Q: What does r2SCAN+rVV10 give for Cs5Br4Cl in I4/mmm, No. 139?
A: The in-plane (ab) hole effective mass is 1.8 m₀ and the hole effective mass along [001] is 34 m₀.

Q: What does r2SCAN meta-GGA give for Na4PdP2S8 in P-1, No. 2?
A: The hole effective mass along [011] is 1.4 m₀, the hole mass 15° off [11−1] is 1.6 m₀ and the mh at 16° to [100] is 9.1 m₀.

Task: estimate the r2SCAN meta-GGA result for YScOSe2 in P4/nmm, No. 129.
Answer: in-plane (ab) hole effective mass 0.66 m₀ and hole effective mass along [001] 11 m₀

Task: estimate the r2SCAN+rVV10 result for Cs3Pb2MgBr9 in P-3m1, No. 164.
Answer: in-plane (ab) hole effective mass 1.4 m₀ and hole effective mass along [001] 0.80 m₀

Task: estimate the r2SCAN+rVV10 result for Rb6SeBr2Cl2 in C2/m, No. 12.
Answer: hole eff. mass (17° from c) 32 m₀

Q: What does r2SCAN meta-GGA give for α-Lu2Si2O7?
A: The hole mass 7° off [110] is 6.7 m₀ and the hole mass 8° off [1−10] is 9.8 m₀.

Task: estimate the r2SCAN+rVV10 result for Li2C5O5·2H2O in C2/c, No. 15.
Answer: hole effective mass along [001] 1.6 m₀, effective hole mass parallel to b 5.1 m₀ and mh* (⊥ bc plane) 30 m₀

Task: estimate the r2SCAN+U result for CaNiF5 in P21/c, No. 14.
Answer: hole effective mass along [001] 1.2 m₀ and effective hole mass parallel to b 49 m₀